## O13Pb4ScTa3 [R3m, no. 160]
r2SCAN results
occupation n_6s per Pb atom: 1.8
barycentre of the filled part of the Pb 6s band referenced to the valence band edge Ev: -5.51 eV
occupation n_6p per Pb atom: 0.9
barycentre of the filled part of the Pb 6p band referenced to the valence band edge Ev: -2.88 eV
occupation n_3d per Sc atom: 1.1
barycentre of the filled part of the Sc 3d band referenced to the valence band edge Ev: -2.34 eV

## F4InO2 [C2/m, no. 12]
r2SCAN+rVV10 results
occupation n_2p per F atom: 5.6
barycentre of the filled part of the F 2p band referenced to the valence band edge Ev: -1.77 eV